## IrIn2 (space group Fddd)
PBEsol + spin-orbit coupling results
highest phonon energy: 27 meV

## A-type Y2O3 (space group P-3m1), holes
PBEsol on HSE06 bands results
highest phonon energy: 81 meV

## L12 Ni₃Sn (space group Pm3̄m)
r2SCAN results
highest phonon energy: 34 meV

## moncheite (platinum ditelluride)
PBEsol + spin-orbit coupling results
highest phonon energy: 22 meV

## SrSnP (space group P4/nmm)
r2SCAN results
highest phonon energy: 48 meV

## ZrCuGeAs (space group P4/nmm)
r2SCAN results
highest phonon energy: 30 meV

## delafossite CuInO2 (space group R-3m), holes
PBEsol on HSE06 bands results
remark: The power factor isn't converged with the carriers' mesh of wavevectors
highest phonon energy: 87 meV

## ZrSb (space group P2₁3)
PBEsol + spin-orbit coupling results
highest phonon energy: 27 meV

## YPdGa (space group Pnma)
r2SCAN results
highest phonon energy: 26 meV

## niobium(II) sulfide (space group P6̄m2)
r2SCAN results
highest phonon energy: 48 meV

## AuCu3-type LaTl₃
PBEsol + spin-orbit coupling results
highest phonon energy: 15 meV

## Ti₃O₂ (space group R3̄c)
r2SCAN results
highest phonon energy: 70 meV

## Sc4Rh7Ge6 (space group Im-3m)
r2SCAN results
highest phonon energy: 35 meV

## Sc₄ZrN₅ (space group Immm)
r2SCAN results
highest phonon energy: 79 meV

## Pd₃B (space group Pnma)
r2SCAN results
highest phonon energy: 67 meV

## LaGa₂Al₂ (space group I4/mmm)
r2SCAN results
highest phonon energy: 35 meV

## ordered Hf₀.₅Zr₀.₅C (space group R3̄m)
r2SCAN results
highest phonon energy: 86 meV

## CaCoSi (space group P4/nmm)
r2SCAN results
highest phonon energy: 49 meV

## Ti6CN2 (space group P42/mnm)
r2SCAN results
highest phonon energy: 86 meV

## ordered In₀.₅Al₀.₅N (space group Pmc2₁), hole transport
PBEsol on HSE06 bands + spin-orbit coupling results
highest phonon energy: 100 meV